BiGaO4 (Cmmm) by r2SCAN meta-GGA -> DOS at EF 0.008 per eV per atom
hexagonal intermetallic CaPt₂Au₃ (P6/mmm) by r2SCAN meta-GGA -> DOS at EF 0.31 per eV per atom